r²SCAN predicts that Mg$_5$TiO$_4$(BO$_3$)$_2$ [Pmc2$_1$] has a hull distance of 57 meV atom⁻¹, a cohesion energy of 5.94 eV/atom and a mass per unit volume of 3.38 g/cm3.

r²SCAN+rVV10 gives Rb$_6$AuCl$_4$ [Cmcm] a hull distance of 62 meV atom⁻¹, a cohesion energy of 2.92 eV/atom, a mass per unit volume of 3.33 g/cm3 and a heat of formation with spin-orbit effects included of -1.640 eV/atom.

r²SCAN+U predicts that Pb$_2$CoTeO$_6$ [R$\bar{3}$] has a hull distance of 28 meV atom⁻¹, a mass per unit volume of 8.95 g/cm3 and a heat of formation with spin-orbit effects included of -1.237 eV/atom. Experiment gives Pb2CoTeO6 (cubic, Fm-3m) a density of 8.994 g/cm³ (single crystal, X-ray density from cell).

r²SCAN+rVV10 predicts that AgBiSnS$_3$ [P2$_1$/m] has a hull distance of 111 meV atom⁻¹, a cohesion energy of 3.36 eV/atom, a mass per unit volume of 6.06 g/cm3 and a heat of formation with spin-orbit effects included of -0.240 eV/atom.

r²SCAN+U predicts that AgCoScF$_6$ [P$\bar{3}$1c] has a hull distance of 54 meV atom⁻¹ and a mass per unit volume of 4.18 g/cm3.

r²SCAN+rVV10 gives Cs$_2$AsS$_5$ [P$\bar{1}$] a hull distance of 0.0 meV atom⁻¹, a cohesion energy of 3.27 eV/atom and a mass per unit volume of 3.31 g/cm3.

r²SCAN+U gives K$_3$Mo(PO$_4$)$_2$ [P$\bar{3}$m1] a hull distance of 0.0 meV atom⁻¹ and a mass per unit volume of 3.41 g/cm3.

r²SCAN+rVV10 predicts that Ba6Sb2AsI3 [C2/m] has a hull distance of 3 meV atom⁻¹, a cohesion energy of 3.89 eV/atom, a mass per unit volume of 4.80 g/cm3 and a heat of formation with spin-orbit effects included of -1.690 eV/atom.

r²SCAN+rVV10 gives C$_{13}$H$_{19}$N$_3$O$_2$ [P2$_1$] a hull distance of 222 meV atom⁻¹, a cohesion energy of 4.58 eV/atom and a mass per unit volume of 1.34 g/cm3.

r²SCAN predicts that La3BeScS7 [P63] has a hull distance of 59 meV atom⁻¹, a cohesion energy of 5.55 eV/atom and a mass per unit volume of 4.16 g/cm3.

r²SCAN predicts that NpAm6O12 [R-3] has a hull distance of 0.0 meV atom⁻¹, a cohesion energy of 6.06 eV/atom, a mass per unit volume of 10.89 g/cm3 and a heat of formation with spin-orbit effects included of -3.375 eV/atom.

r²SCAN+rVV10 predicts that ZnGa$_2$Te$_2$S$_2$ [C2] has a hull distance of 50 meV atom⁻¹, a cohesion energy of 3.32 eV/atom, a mass per unit volume of 4.89 g/cm3 and a heat of formation with spin-orbit effects included of -0.616 eV/atom.